DFT results

When Co5Pt (P2/m) is calculated with MEAM (force field), the conventional cell volume is 72.70 Å³ and the number of atoms in the cell is 6. When triclinic TiTa3P6O24 (#1) is calculated with r2SCAN+U, the conventional cell volume is 483.8 Å³ and the number of atoms in the cell is 34. When rhombohedral GaAlAg2O4 (#166) is calculated with HSE06 hybrid DFT, the conventional cell volume (hexagonal axes) is 276.7 Å³ and the number of formula units Z is 3. When hexagonal NaGeSb (#186) is calculated with HSE06 hybrid DFT, the conventional cell volume is 167.9 Å³, the number of atoms in the cell is 6 and the volume per atom is 27.99 Å³. We ran r2SCAN meta-GGA on monoclinic Pb2GeS4 (#11) and found that its conventional cell volume (Z = 2) is 355.8 Å³. When tetragonal Pd2CdCuO4 (#131) is calculated with r2SCAN meta-GGA, the conventional cell volume (Z = 2) is 183.8 Å³. When Cd3Al2Se6 (R3) is calculated with DFT (PBEsol), the conventional cell volume (hexagonal axes) is 888.6 Å³ and the number of formula units Z is 3. When tetragonal ZnRu2Ge (#123) is calculated with PET-OMat-S (machine-learned potential), the conventional cell volume is 55.60 Å³ and the number of formula units Z is 1.